Simulation summary

EAM (force field) run on Zr₄Ag₃ [I4/mmm, No. 139] finished: unit-cell volume = 291.2 Å³, number of atoms in the cell = 14
r2SCAN run on K₂U₇O₂₂ [Pbam, No. 55] finished: unit-cell volume = 993.9 Å³, number of atoms in the cell = 62
r2SCAN run on NbSiAs [P4/nmm, No. 129] finished: unit-cell volume (6 atoms) = 97.20 Å³, volume per atom = 16.20 Å³
PBEsol run on LaNdFeO₄ [I4mm, No. 107] finished: unit-cell volume (14 atoms) = 188.9 Å³
LDA run on C14 Laves phase NbFe2 [P63/mmc] finished: unit-cell volume (Z = 4) = 144.1 Å³, volume per atom = 12.01 Å³
r²SCAN+rVV10 run on tin diselenide [P4₂/nmc, No. 137] finished: unit-cell volume = 176.0 Å³, number of atoms in the cell = 6
r2SCAN run on Gd₇Sc₈OsO₁₆ [R3m, No. 160] finished: unit-cell volume (hexagonal axes, 96 atoms) = 1615 Å³
r2SCAN run on K₂PbSnBi₂ [P3m1, No. 156] finished: unit-cell volume (Z = 1) = 236.4 Å³, volume per atom = 39.40 Å³
r2SCAN run on PuMgSnH [P4/nmm, No. 129] finished: unit-cell volume = 158.9 Å³, number of atoms in the cell = 8, volume per atom = 19.86 Å³
r2SCAN run on Ba4PdSi3 [Pmm2] finished: unit-cell volume = 255.7 Å³, number of atoms in the cell = 8, volume per atom = 31.96 Å³
LDA run on wurtzite aluminum nitride finished: unit-cell volume = 41.06 Å³, number of formula units Z = 2, volume per atom = 10.26 Å³
rVV10 run on P₂S [P2₁/m, No. 11] finished: unit-cell volume (Z = 2) = 124.8 Å³